* ScNbPd2Sn2 in #31: r2SCAN (remark: without LO-TO splitting) top optical phonon 246 cm-1
* L12 Ni3Ge in #221: r2SCAN (remark: doubtful; without LO-TO splitting) top optical phonon 297 cm-1
* CdHg3Te4 in I-42m, at 3 GPa: CHGNet 0.3.0 (machine-learned potential) (remark: without LO-TO splitting) top optical phonon 126 cm-1
* PbSi3CGe3 in #156: GFN1-xTB (tight binding) (remark: without LO-TO splitting) top optical phonon 737 cm-1
* AlB2-type CrB2 in P6/mmm, -1.5% biaxial strain in the (0001) plane: r2SCAN (remark: doubtful; without LO-TO splitting) top optical phonon 945 cm-1
* Mo3Pd in #223: HISS (remark: without LO-TO splitting) top optical phonon 226 cm-1
* Cs2Mg(SCN)4·2H2O in #15: r²SCAN+rVV10 (remark: without LO-TO splitting) top optical phonon 3738 cm-1
* ScPSe2S2 in #2: r²SCAN+rVV10 (remark: without LO-TO splitting) top optical phonon 541 cm-1
* Ta2CoRu5 in #139, at a pressure of 6 GPa: r2SCAN (remark: without LO-TO splitting) top optical phonon 265 cm-1
* Zr3Si3N8 in #166: MACE-MPA-0 (machine-learned potential) (remark: without LO-TO splitting) top optical phonon 686 cm-1
* Y(CO3)F in #189: r2SCAN (remark: has imaginary modes; without LO-TO splitting) top optical phonon 1499 cm-1
* Zn3Sn in R-3m: PBEsol (remark: without LO-TO splitting) top optical phonon 202 cm-1
* Sn2CuIn in #123: r2SCAN (remark: without LO-TO splitting) top optical phonon 135 cm-1
* CsNO3 in P31: r2SCAN (remark: without LO-TO splitting) top optical phonon 1431 cm-1
* In3NPSb in P3m1: PET-MAD-S 1.6 (machine-learned potential) (remark: without LO-TO splitting) top optical phonon 497 cm-1
* Ca2Ni3Sn in R-3m: SevenNet-l3i5 (machine-learned potential) (remark: without LO-TO splitting) top optical phonon 215 cm-1